r²SCAN+SOC predicts that Sr5Ge2P6 (space group No. 55) has a spin splitting of the valence band of 0.00 meV, a spin-splitting coefficient αVB of 0.00 eV Å, a CB spin splitting of 0.00 meV and a spin-splitting coefficient α for conduction electrons of 0.00 eV Å.
r²SCAN+SOC predicts that CsAuSe3 (space group No. 15) has a spin splitting of the valence band of 0.00 meV, a spin-splitting coefficient αVB of 0.00 eV Å, a CB spin splitting of 0.00 meV and a spin-splitting coefficient α for conduction electrons of 0.00 eV Å.
r²SCAN+SOC predicts that ordered Zr0.5Ti0.5O2 (space group No. 88) has a spin splitting of the valence band of 0.00 meV, a spin-splitting coefficient αVB of 0.00 eV Å, a CB spin splitting of 0.00 meV and a spin-splitting coefficient α for conduction electrons of 0.00 eV Å.
r²SCAN+SOC predicts that Ag3Cl3F2 (space group No. 8) has a spin splitting of the valence band of 14 meV, a spin-splitting coefficient αVB of 0.06 eV Å and a CB spin splitting of 19 meV.